Simulation summary

1. TaB (Cmcm): HSEsol volume of the unit cell (Z = 4) 88.18 Å³, volume per atom 11.02 Å³
2. BiO2TeY (I4mm): DFT (PBE) volume of the unit cell 201.2 Å³, number of formula units Z 2
3. Mn3Co3In2 (P-4m2): DFT (PBEsol) volume of the unit cell (8 atoms) 108.5 Å³
4. As2B7Bi3Sb2 (R3m): DFT (r2SCAN) volume of the unit cell (hexagonal axes) 752.0 Å³, number of formula units Z 3